When the (011) surface of Ca₄FeN₄ in Ibca (N termination above half a plane of N, Ca, Fe, Ca, Ca, 2 N, 2 Ca and N, from the bulk band edges) is calculated with HSE06 hybrid DFT, the surface ionization energy is 3.54 eV.
We ran HSE06 hybrid DFT on N substituting for O (N_O) in orthorhombic barium carbonate in Pnma (Wyckoff 4c, x = 0.09, y = 0.25, z = 0.6) (remark: further charges may be stable) and found that its transition level above valence band (0/-1) is 3.11 eV and its transition level below conduction band (0/-1) is 3.16 eV.
When La₂O₂(O₂) in C2/m is calculated with r2SCAN meta-GGA, the elastic constant (C46) is 10.2 GPa.
When a-GaSbTe (atomic ratio Ga:Sb:Te = 8:18:74) is calculated with r²SCAN with HSE06's shift (remark: a learned potential made the glass), the refractive index at 1550 nm is 4.762.
We ran BLYP on CaInCrF6 in P312 and found that its net magnetic moment is 0.33 μB/atom.
We ran r2SCAN meta-GGA on ScTiZn₂ in P4/mmm and found that its unscreened plasma energy of free electrons is 3.36 eV, its least unscreened plasma energy over polarisations is 2.86 eV, its lowest plasmon is 14.23 eV, its sunlight absorbed by an opaque piece is 48 %, its daylight through a 10 nm film is 22 % and its width of hyperbolic range is 0.00 eV.
Measurements on SiO2 (amorphous) find a band gap of 8.8 eV (photoconductivity threshold taken as the gap). We ran r2SCAN meta-GGA on silica (SiO₂) in P1̄ and found that its r2SCAN gap without the coupling is 6.59 eV.
We ran r2SCAN meta-GGA on Mg3Bi in Pm-3m and found that its unscreened plasma energy of free electrons is 7.05 eV, its lowest plasmon is 12.11 eV, its plasmonic quality −ε1/ε2 at 633 nm is 0.41, its sunlight absorbed by an opaque piece is 28 %, its daylight through a 10 nm film is 22 % and its mean interband ε2 from 800 to 2500 nm is 38.